Calculated properties

With r²SCAN+rVV10, we obtain for Fe(110)/HfN(110) an interface separation energy of 3.85 J m⁻², a W$_{adh}$ (upper limit 2 × metal surface energy) of 3.85 J m⁻², a Young's contact angle of 69.1 ° and an equilibrium interfacial distance d$_0$ of 2.14 Å.

With DFT-r2SCAN, we obtain for La$_2$Cu$_2$O$_5$ [P4$_2$/m] (at 300 K) a lattice thermal conductivity along the a axis of 6.5 W m-1 K-1, a κ$_{lat}$ (b axis) of 6.5 W m-1 K-1 and a phonon thermal conductivity parallel to c of 7.1 W m-1 K-1.

With r²SCAN shifted to the HSE06 gap, we obtain for ordered Ba$_{0.75}$Ca$_{0.25}$O [Amm2] a photon energy hν at the 1 per micron onset of direct absorption of 4.17 eV, a theoretical absorption edge offset above E$_g$ of 0.41 eV, a photon energy hν at the 10 per micron onset of direct absorption of 4.94 eV, a coefficient of direct absorption for 589 nm light of 0.00 per μm and an ideal solar cell efficiency for a 0.5 μm thick absorber with direct absorption only of 0.1 %.

With DFT-r2SCAN, we obtain for Zr$_3$TiN [Pm-3m] an optical absorption per unit volume of a small spherical particle in water between 400 and 700 nm of 16 μm²/μm³ and an optical absorption per unit volume of a small spherical particle in water between 700 and 1350 nm of 5.3 μm²/μm³.

With DFT-PBEsol, we obtain for V6CoRh [Pm-3] a bulk modulus B of 233 GPa.

Calculations on Sr4HfTi3O12 [Cmmm] with DFT-r2SCAN yield a ΔE$_f$ of -3.5 eV per atom.

With r²SCAN+U, we obtain for CsBa$_2$PuO$_5$ [Immm] a convex hull distance ΔE$_{hull}$ of 0.0 meV per atom and a density of 6.75 g cm⁻³.

Calculations on MgGeP$_2$ [I-42d] (at 300 K) with DFT-r2SCAN yield a lattice thermal conductivity of 24 W m-1 K-1, a lattice thermal conductivity without isotope scattering of 25 W m-1 K-1, a lattice thermal conductivity at a grain size of 100 nm of 9.7 W m-1 K-1, a lattice thermal diffusivity of 14 mm²/s, a volumetric heat capacity at constant volume of 1.63 MJ/(m³ K) and a heat-capacity-weighted anharmonic linewidth-to-frequency ratio in percent of 0.67.

With DFT (LDA), we obtain for half-Heusler HfCoBi [F-43m] a bulk modulus B of 150 GPa.

With r²SCAN+U, we obtain for Sr4Nb3MoO12 [Im-3m] a D(E$_F$) of 0.19 per eV per atom.

With DFT-r2SCAN, we obtain for RuIr$_8$ [I4/mmm] a minimum Ir–Ir interatomic distance of 2.68 Å and a NN Ru–Ir separation of 2.70 Å.

With DFT-r2SCAN, we obtain for Ca$_2$Pd$_4$Sb$_3$As [P-4m2] a reflectivity (450 nm) of 26 %, a reflectivity (550 nm) of 55 %, a reflectivity (633 nm) of 66 % and a reflectivity (650 nm) of 68 %.